Cu₂MgSnS₄ (I4̄2m), (001) face, terminated by half a plane of Cu, with 2 S beneath, from the bulk band edges | r2SCAN meta-GGA | surface ionization energy: 5.0 eV
WCr₂B₄ (Immm) | r2SCAN meta-GGA | mean Bader basin volume (W): 11.6 Å³ | mean Bader basin volume (Cr): 9.0 Å³ | mean Bader basin volume (B): 7.9 Å³
Rh₅IrIn₆ (P2/m) | r2SCAN meta-GGA | plasma frequency: 4.89 eV | rms Fermi velocity: 6.96 ×10⁵ m/s | resistivity times mean free path: 15.5 ×10⁻¹⁶ Ω m² | lowest plasma frequency: 4.11 eV | highest plasma frequency: 5.98 eV | resistivity times mean free path along best axis: 9.58 ×10⁻¹⁶ Ω m²
amorphous Ta₀.₇Si₀.₃O₂.₃₅ in contact with 1L molybdenum disulfide | r2SCAN meta-GGA (remark: a learned potential made the glass; this method failed its lab check) | insulator density: 5.440 g/cm³ | insulator's optical permittivity: 3.288
1T-ZrSe₂ (P3̄m1) | rVV10 | highest zone-centre vibration of the computed cell: 242.1 cm⁻¹
LiGa(111)/tungsten diselenide (0001) | r²SCAN+rVV10 | shortest distance across: 2.54 Å | interface dipole: -0.86 eV
SrSiF₆ (R3̄m), free holes | r²SCAN with spin–orbit coupling | highest power factor over relaxation time (300 K): 8.4 ×10¹⁰ W/(m K² s) | highest power factor over relaxation time (600 K): 20 ×10¹⁰ W/(m K² s) | highest power factor over relaxation time (900 K): 28 ×10¹⁰ W/(m K² s)
Tl₂NiTiO₆ (C2/m) | r²SCAN+U shifted to the HSE06 gap | calculated onset above band gap: 0.56 eV | onset of direct absorption at 10 per μm: 2.92 eV | direct absorption at 589 nm: 0.69 per μm | efficiency of an ideal solar cell 0.5 μm thick by direct absorption: 15.5 %
AuSb2Te (R-3m) | r²SCAN+rVV10 | electrons per atom (filled shells, Au 5d): 9.6 | band centre from the Fermi level (filled shells, Au 5d): -5.20 eV | electrons per atom (filled shells, Sb 5s): 1.9 | band centre from the Fermi level (filled shells, Sb 5s): -9.19 eV | electrons per atom (filled shells, Sb 5p): 3.2 | band centre from the Fermi level (filled shells, Sb 5p): -3.49 eV
PuGeI₆ (C2/m) | r²SCAN+rVV10 | nearest neighbours (Pu–I): 2.97 Å | nearest neighbours (Ge–I): 2.98 Å
Zr2Pd2InBi (I-42d), holes | HSE06 with spin–orbit coupling | Seebeck coefficient at 600 K (doping 1e+18 per cm³): 244 μV/K | Seebeck coefficient at 600 K (doping 1e+19 per cm³): 458 μV/K | Seebeck coefficient at 600 K (doping 1e+20 per cm³): 274 μV/K | Seebeck coefficient at 600 K (doping 1e+21 per cm³): 112 μV/K
NaCaVO₄ (Cmcm) | r2SCAN meta-GGA | electron density of states mass: 7.9 m_e | effective density of conduction states at 300 K: 5.5e+20 per cm³ | distance to the next conduction band: 0.00 eV | hole mass: 3.5 m_e | hole density of states mass: 3.9 m_e | effective density of valence states at 300 K: 1.9e+20 per cm³
AgCuSn₂Se₄ (Fmm2) | r²SCAN+rVV10 | electrons per atom (filled shells, Ag 4d): 9.9 | band centre from the Fermi level (filled shells, Ag 4d): -3.82 eV | electrons per atom (filled shells, Cu 3d): 9.8 | band centre from the Fermi level (filled shells, Cu 3d): -1.97 eV | electrons per atom (filled shells, Sn 5s): 1.6 | band centre from the Fermi level (filled shells, Sn 5s): -7.05 eV
MgCdHg2S4 (P3m1) | MACE-MPA-0 (machine-learned potential) | shear modulus (Hill average): 15.22 GPa | Young's modulus (Hill average): 41.50 GPa | elastic constant C11: 71.46 GPa | elastic constant C12: 43.83 GPa | elastic constant C13: 35.26 GPa | elastic constant C33: 83.41 GPa
MoB₄ (P6₃/mmc), (101̄1) face | r²SCAN+rVV10 | surface energy: 3.3 J/m²
Ag₄TiNb₃O₁₂ (R3c) | r2SCAN meta-GGA | volume: 12 Å³ per atom
ZnSiSb₂ (I4̄2d), silicon monovacancy, in the growth environment that most promotes this defect | r²SCAN+rVV10 with HSE06 band edges (remark: further charges may be stable) | formation energy with Fermi level at valence band top (charge +1): 1.91 eV | formation energy with Fermi level at valence band top (charge 0): 1.66 eV | formation energy with Fermi level at valence band top (charge -2): 2.75 eV | formation energy with Fermi level at valence band top (charge -3): 3.28 eV | formation energy with Fermi level at valence band top (charge -4): 4.47 eV
Mn₃NiPt₄ (Cmmm) | r2SCAN meta-GGA | volume: 14 Å³ per atom
MgHF3 (P21/m) | HSE06 hybrid DFT | calculated band gap: 9.6 eV
Sr₂Ca₃Sb₄ (P2₁/c), T = 600 K | r²SCAN+rVV10 | cubic forces at classical thermal displacements percent of harmonic: 28 | four phonon percent of heat carrying phonons scattering: 22 | tunnelling percent of conductivity: 34
SnTe₃ (P4/mmm), bismuth replacing tin, 1 of 8 replaced | WC | density of states within about 0.4 eV of the Fermi level: 0.463 states/eV per atom
RaCl₂ (Fm3̄m) | HSE06 hybrid DFT | calculated band gap: 6.5 eV
Ni₉AlGe₂ (P4/mmm) | r2SCAN meta-GGA | nearest neighbours (Ni–Ge): 2.49 Å | nearest neighbours (Ni–Ni): 2.49 Å | nearest neighbours (Ni–Al): 2.50 Å
MgNiGe₃ (Cmmm) | r2SCAN meta-GGA | mean Bader basin volume (Mg): 6.8 Å³ | mean Bader basin volume (Ni): 15.9 Å³ | mean Bader basin volume (Ge): 21.2 Å³
Sr2FeGaO5 (Cmc21) | r²SCAN+U | calculated least direct gap: 2.64 eV
NaSc(CO₃)₂ (R3̄), boron replacing carbon | r²SCAN, against HSE06's band edges | defect's acceptor level, above the valence-band top: 1.97 eV | defect's deepest level, from the nearer band edge: 1.97 eV
ScFeZn (Imma) | r2SCAN meta-GGA | elastic constant (C11): 199 GPa | elastic constant (C12): 43.9 GPa | elastic constant (C13): 58.6 GPa | elastic constant (C22): 154 GPa | elastic constant (C23): 74.2 GPa | elastic constant (C33): 160 GPa
Cr₆CSe₂ (C2/m) | PBEsol+DMFT | largest lasting moment of a d shell in the paramagnet: 0.455 μB | largest instantaneous moment of a d shell: 2.020 μB | mass enhancement of the quasiparticles: 1.395
cobalt disilicide (110)/HgCdTe₂(112) [zincblende (110)] | r²SCAN+rVV10 (remark: this method failed a lab check: work of separation) | work of separation: 1.18 J/m²
ReNCl4 (I4) | r²SCAN+rVV10 | mean Bader basin volume (Re): 11.3 Å³ | mean Bader basin volume (N): 14.3 Å³ | mean Bader basin volume (Cl): 27.3 Å³
Cu₂Al₂S₃O (Pm) | r2SCAN meta-GGA | mean electronic relative permittivity: 6.753 | long-wavelength refractive index (mean over directions): 2.599
Cu₂CdSnTe₃S (Cm), fluorine replacing tellurium, 4b lattice site, (x, y, z) = (0.13, 0.25, 0.76), growth limit where this defect forms most easily | r²SCAN+rVV10 with HSE06 band edges | formation energy with Fermi level at valence band top (charge +1): 1.03 eV | formation energy with Fermi level at valence band top (charge 0): 1.64 eV | formation energy with Fermi level at valence band top (charge -1): 1.87 eV